Simulation summary

2H epsilon-GaSe
functional: r2SCAN+rVV10
volume of the unit cell (Z = 4): 196.7 Å³

Sc2Te3 in R-3m, no. 166
functional: PBE+D3(BJ)
volume of the unit cell (hexagonal axes, Z = 3): 426.7 Å³
volume per atom: 28.44 Å³

cubic Laves phase LuAl2 in Fd-3m, no. 227
functional: PET-OMATPES (a learned potential that was trained on r2SCAN), at its own relaxed structure and not DFT's
volume of the unit cell (24 atoms): 457.9 Å³

rock-salt HfC in Fm-3m
functional: PET-MAD-S 1.6 (machine-learned potential)
volume of the unit cell (8 atoms): 100.0 Å³

Zr5Ta in P-62m, no. 189
functional: HISS
volume of the unit cell: 135.9 Å³
number of formula units Z: 1

Rb3VTe4 in I-43m
functional: r2SCAN+D3(BJ)-ATM
volume of the unit cell (Z = 2): 655.2 Å³
volume per atom: 40.95 Å³

MgPdZn2 in Pmmn, no. 59
functional: r2SCAN
volume of the unit cell (8 atoms): 119.3 Å³

Y3Sc2InN6 in P3m1
functional: PET-OMat-S+D3(BJ) (machine-learned potential)
volume of the unit cell (Z = 1): 156.2 Å³
volume per atom: 13.02 Å³